## PbSe (Cmcm)
DFT (r2SCAN) results
unit cell volume: 235.3 Å³
number of formula units Z: 4
volume per atom: 29.41 Å³

## CO2 (Fd-3m)
SevenNet-l3i5 (machine-learned potential) results
unit cell volume (24 atoms): 265.7 Å³

## TaReS2Se2 (P3m1)
DFT (LDA) results
unit-cell volume (Z = 1): 110.9 Å³

## HfGeO4 (Pmn21)
MACE-MPA-0 (machine-learned potential) results
unit cell volume: 219.1 Å³
number of atoms in the cell: 12

## KIn2CP (P4mm)
DFT (PBE) results
unit cell volume (Z = 1): 131.5 Å³

## MgZnO2 (P3m1)
rSCAN results
unit-cell volume: 47.03 Å³
number of atoms in the cell: 4

## Ce6O5N (C2/m)
DFT (r2SCAN) results
cell volume V (Z = 2): 381.6 Å³

## ZrCrSe4 (P2/m)
r2SCAN+rVV10 results
unit cell volume: 137.1 Å³
number of formula units Z: 1

## SrAl2 (I41/amd)
BLYP results
conventional cell volume: 344.6 Å³
number of formula units Z: 4
volume per atom: 28.72 Å³

## CsRbRe2O8 (R-3m)
DFT (r2SCAN) results
unit cell volume (hexagonal axes): 726.8 Å³
number of formula units Z: 3

## Ag15CuTa15NbO48 (R3)
r2SCANh results
volume of the conventional unit cell (hexagonal axes, 240 atoms): 2878 Å³
volume per atom: 11.99 Å³

## FeCo2NiB4 (Amm2)
DFT (r2SCAN) results
cell volume V (16 atoms): 124.1 Å³

## InHfF7 (Amm2)
hybrid DFT (HSE06) results
volume of the conventional unit cell: 292.9 Å³
number of atoms in the cell: 18
volume per atom: 16.27 Å³

## V3SiN (Cmcm)
DFT (r2SCAN) results
volume of the unit cell (20 atoms): 224.8 Å³

## V4Co4SnSi3 (P-43m)
DFT (PBE) results
unit cell volume: 168.0 Å³
number of atoms in the cell: 12
volume per atom: 14.00 Å³

## MgZrPtPd (F-43m)
DFT (r2SCAN) results
cell volume (16 atoms): 276.0 Å³

## RbIn8As7Te2 (P-4m2)
DFT (r2SCAN) results
unit cell volume: 551.7 Å³
number of formula units Z: 1
volume per atom: 30.65 Å³

## In2Ga2N3As (P3m1)
GFN1-xTB (tight binding) results
remark: doubtful: it relaxed to a cell whose proportions differ from the given one's by over 8%
unit cell volume: 130.3 Å³
number of formula units Z: 1
volume per atom: 16.28 Å³

## AgAlS2 (R-3m)
PET-OMat-S+D3(BJ) (machine-learned potential) results
cell volume (hexagonal axes, 12 atoms): 231.0 Å³
volume per atom: 19.25 Å³

## Ba2Ga3Si (Amm2)
WC results
unit cell volume: 325.4 Å³
number of formula units Z: 2
volume per atom: 27.12 Å³

## Ba2AlAsO6 (Fm-3m)
DFT (r2SCAN) results
volume of the unit cell: 472.4 Å³
number of formula units Z: 4

## Cu2SnTe3 (Imm2)
PET-OMat-S (machine-learned potential) results
volume of the conventional unit cell (Z = 2): 352.9 Å³
volume per atom: 29.40 Å³

## Tl2PbHgF6 (R3)
r2SCAN+rVV10 results
cell volume (hexagonal axes): 542.4 Å³
number of atoms in the cell: 30

## RbMgSbCl6 (P312)
DFT (r2SCAN) results
unit cell volume (Z = 1): 286.1 Å³